* SiSr3Zn3 (C2/m): r2SCAN λ at the reflectance dip 490 nm, dip reflectivity R_dip 43 %
* HfGa2Al8 (Immm): r2SCAN λ at the reflectance dip 470 nm, dip reflectivity R_dip 67 %
* Cu4Hf3Ni2 (P-62m): r2SCAN λ at the reflectance dip 570 nm, dip reflectivity R_dip 47 %
* BaZn2In2 (P4/nmm): r2SCAN λ at the reflectance dip 520 nm, dip reflectivity R_dip 52 %
* Mo2Ta2Ti4W (P-1): r2SCAN λ at the reflectance dip 470 nm, dip reflectivity R_dip 49 %
* Mo2NiRh (Pmmn): r2SCAN λ at the reflectance dip 620 nm, dip reflectivity R_dip 61 %
* Se6Ti2Zr (C2/m): r2SCAN+rVV10 λ at the reflectance dip 490 nm, dip reflectivity R_dip 24 %
* CuMoRh2 (I4/mmm): r2SCAN λ at the reflectance dip 610 nm, dip reflectivity R_dip 59 %
* Mg9In2Ga (P4/mmm): r2SCAN λ at the reflectance dip 520 nm, dip reflectivity R_dip 79 %
* Ga2Mg3Zn9 (Immm): r2SCAN λ at the reflectance dip 670 nm, dip reflectivity R_dip 77 %
* TaTe4Zr (C2/m): r2SCAN+rVV10 λ at the reflectance dip 520 nm, dip reflectivity R_dip 27 %
* La4RuSn2 (C2/m): r2SCAN λ at the reflectance dip 570 nm, dip reflectivity R_dip 48 %